First-principles data

[DFT-r2SCAN] zirconium tungsten phosphate (Pbcn, No. 60): α_e = 7.37, mean LO phonon frequency ω_LO = 78 meV
[DFT-r2SCAN] langasite-type Ba3Ga2Ge4O14: α_e = 1.96, electron polaron binding energy = 112 meV, conduction-band polaron mass = 0.55 mₑ, Fröhlich electron-phonon coupling parameter for holes = 7.33, mean LO phonon frequency ω_LO = 55 meV
[DFT-r2SCAN] ordered Sr0.5Ca0.5HfO3 (Imm2, No. 44): α_e = 3.02, electron polaron binding energy = 192 meV, conduction-band polaron mass = 1.4 mₑ, Fröhlich electron-phonon coupling parameter for holes = 3.66, h⁺ polaron binding energy = 236 meV
[DFT-r2SCAN] MgAl4S7 (Pmn21): α_e = 1.41, electron polaron binding energy = 57 meV, conduction-band polaron mass = 0.50 mₑ, mean LO phonon frequency ω_LO = 40 meV
[DFT-r2SCAN] K2Zn2Si8O19 (C2): α_e = 2.77, electron polaron binding energy = 176 meV, conduction-band polaron mass = 0.95 mₑ, Fröhlich electron-phonon coupling parameter for holes = 13.4, mean LO phonon frequency ω_LO = 61 meV
[r2SCAN+rVV10 and r2SCAN] Ba4SbPO (I4mm): α_e = 1.36, electron polaron binding energy = 31 meV, conduction-band polaron mass = 0.35 mₑ, Fröhlich electron-phonon coupling parameter for holes = 1.67, h⁺ polaron binding energy = 38 meV, polaron effective mass m_p* (holes) = 0.57 mₑ
[DFT-r2SCAN] Ag2CdSiS4 (I-42m, No. 121): α_e = 0.589, electron polaron binding energy = 19 meV, conduction-band polaron mass = 0.24 mₑ, Fröhlich electron-phonon coupling parameter for holes = 1.42, h⁺ polaron binding energy = 46 meV, polaron effective mass m_p* (holes) = 1.7 mₑ
[r2SCAN+rVV10 and r2SCAN] AgGaSnSe4 (I-4, No. 82): α_e = 0.353, electron polaron binding energy = 8.5 meV, conduction-band polaron mass = 0.18 mₑ, h⁺ polaron binding energy = 21 meV
[DFT-r2SCAN] YWN3 (Ama2): α_e = 1.61, electron polaron binding energy = 102 meV, conduction-band polaron mass = 1.2 mₑ, Fröhlich electron-phonon coupling parameter for holes = 1.88, h⁺ polaron binding energy = 118 meV
[r2SCAN+rVV10 and r2SCAN] HfSnS4 (P2/m, No. 10): α_e = 1.23, electron polaron binding energy = 38 meV, conduction-band polaron mass = 0.52 mₑ, Fröhlich electron-phonon coupling parameter for holes = 2.23, h⁺ polaron binding energy = 75 meV, mean LO phonon frequency ω_LO = 32 meV
[DFT-r2SCAN] Sr4GeN4 (C2/c, No. 15): α_e = 1.04, electron polaron binding energy = 53 meV, conduction-band polaron mass = 0.36 mₑ
[DFT-r2SCAN] AgScZrS4 (Imma, No. 74): α_e = 0.982, electron polaron binding energy = 36 meV, conduction-band polaron mass = 0.47 mₑ, Fröhlich electron-phonon coupling parameter for holes = 1.16, h⁺ polaron binding energy = 43 meV, polaron effective mass m_p* (holes) = 0.63 mₑ
[DFT-r2SCAN] bismuth dioxide (C2/c, No. 15): α_e = 1.84, electron polaron binding energy = 94 meV, conduction-band polaron mass = 1.1 mₑ, Fröhlich electron-phonon coupling parameter for holes = 3.43, h⁺ polaron binding energy = 180 meV, polaron effective mass m_p* (holes) = 6.4 mₑ
[r2SCAN+rVV10 and r2SCAN] ordered CdTe0.75Se0.25 (P-43m, No. 215): α_e = 0.306, electron polaron binding energy = 6.7 meV, conduction-band polaron mass = 0.094 mₑ, Fröhlich electron-phonon coupling parameter for holes = 0.772, h⁺ polaron binding energy = 17 meV, polaron effective mass m_p* (holes) = 0.75 mₑ
[DFT-r2SCAN] dibarium trisilicate (P21, No. 4): α_e = 3.24, electron polaron binding energy = 154 meV, conduction-band polaron mass = 0.94 mₑ, mean LO phonon frequency ω_LO = 45 meV
[DFT-r2SCAN] SrAs2O6 (P63/mcm, No. 193): α_e = 2.04, electron polaron binding energy = 138 meV, conduction-band polaron mass = 0.72 mₑ, mean LO phonon frequency ω_LO = 66 meV
[DFT-r2SCAN] Li4Al3Ge3O12Br (P-43n): α_e = 2.14, electron polaron binding energy = 147 meV, conduction-band polaron mass = 0.74 mₑ, Fröhlich electron-phonon coupling parameter for holes = 14.4, mean LO phonon frequency ω_LO = 67 meV
[r2SCAN+rVV10 and r2SCAN] Ba2MgAs2 (Ibam, No. 72): α_e = 1.18, electron polaron binding energy = 25 meV, conduction-band polaron mass = 0.46 mₑ, Fröhlich electron-phonon coupling parameter for holes = 1.21, h⁺ polaron binding energy = 25 meV, polaron effective mass m_p* (holes) = 0.50 mₑ
[r2SCAN+rVV10 and r2SCAN] Ba2NCl (R-3m): α_e = 2.59, electron polaron binding energy = 106 meV, conduction-band polaron mass = 0.99 mₑ, Fröhlich electron-phonon coupling parameter for holes = 4.93, h⁺ polaron binding energy = 208 meV, mean LO phonon frequency ω_LO = 39 meV
[r2SCAN+rVV10 and r2SCAN] SrThBr6 (Pmma, No. 51): α_e = 8.66, Fröhlich electron-phonon coupling parameter for holes = 4.96, h⁺ polaron binding energy = 111 meV, mean LO phonon frequency ω_LO = 21 meV
[DFT-r2SCAN] K2BeO2 (P21/c): α_e = 3.27, electron polaron binding energy = 148 meV, conduction-band polaron mass = 0.96 mₑ, mean LO phonon frequency ω_LO = 43 meV
[r2SCAN+rVV10 and r2SCAN] Si2SeS3 (Cm): α_e = 0.683, electron polaron binding energy = 44 meV, conduction-band polaron mass = 0.98 mₑ, mean LO phonon frequency ω_LO = 64 meV
[DFT-r2SCAN] aluminum tantalate (I41md, No. 109): α_e = 3.19, electron polaron binding energy = 276 meV, conduction-band polaron mass = 3.0 mₑ, Fröhlich electron-phonon coupling parameter for holes = 3.45, h⁺ polaron binding energy = 302 meV, polaron effective mass m_p* (holes) = 3.8 mₑ
[DFT-r2SCAN] CaYAl3O7 (P21, No. 4): α_e = 2.80, electron polaron binding energy = 166 meV, conduction-band polaron mass = 0.89 mₑ, mean LO phonon frequency ω_LO = 57 meV